Simulation summary

When Tl2SnCl4F2 [C2/m] is calculated with r2SCAN+rVV10, the electron density of states mass is 0.86 m_e, the effective density of conduction states at 300 K is 2e+19 per cm³, the distance to the next conduction band is 2.48 eV, the hole mass is 0.84 m_e, the hole density of states mass is 0.84 m_e and the effective density of valence states at 300 K is 1.9e+19 per cm³.
We ran r2SCAN+rVV10 on TlAgPb2Cl6 [R3] and found that its electron density of states mass is 5.1 m_e, its effective density of conduction states at 300 K is 2.9e+20 per cm³, its distance to the next conduction band is 0.18 eV, its hole mass is 8.9 m_e, its hole density of states mass is 14 m_e and its effective density of valence states at 300 K is 1.3e+21 per cm³.